Calculated properties

Q: What does CHGNet 0.3.0 (machine-learned potential) give for BaCaZr2O6 (P4/mmm)?
A: The unit-cell volume is 149.0 Å³ and the number of atoms in the cell is 10.